Mg2Cd6TeSSe6 [P1] was studied in MACE-MPA-0 (machine-learned potential), where its volume of the unit cell (16 atoms) equals 476.5 Å³. Within DFT-HSE06, strontium metatantalate [P4/m] is found to have a volume of the unit cell of 607.0 Å³ and a number of atoms in the cell of 45.